Computed values

formula	symmetry	theory	result
SbXe2F9	Cc	r2SCAN with spin–orbit coupling	spin-orbit-induced spin splitting in the valence band 35 meV; conduction-band spin splitting 7 meV; conduction-band spin-splitting coefficient α 0.09 eV Å
Ba$_{2}$PbB$_{2}$S$_{6}$	C2/m	r2SCAN with spin–orbit coupling	spin-orbit-induced spin splitting in the valence band 0.00 meV; VB spin-splitting coefficient α 0.00 eV Å; conduction-band spin splitting 0.00 meV; conduction-band spin-splitting coefficient α 0.00 eV Å